Cu₄IrO₄ in #25 was studied in r2SCAN (remark: the magnetic order is undecided), where its magnetic moment per formula unit equals 0.13 μB.

Tl₂VCS in #187 was studied in RPBE (remark: another spin order may be lower), where its net moment per formula unit equals 0.93 μB.

Within r2SCAN+rVV10, Li₂ZrTeO₆ in #146 is found to have a magnetic moment of 0.00 μB per formula unit.

Within r2SCAN, CaGe2 in P63mc is found to have a total magnetic moment of 0.00 μB per formula unit.

YScS₃ in #63 was studied in r2SCAN, where its magnetic moment equals 0.00 μB/formula unit.

Gd₃S₅ in #1 was studied in PBE, where its magnetic moment equals 0.00 μB per formula unit.

Within r2SCAN+rVV10, SrSe·2H₂O in #99 is found to have a total magnetic moment of 0.00 μB per formula unit.

ScTi2N3 in Immm was studied in r2SCAN, where its magnetic moment equals 0.00 μB per formula unit.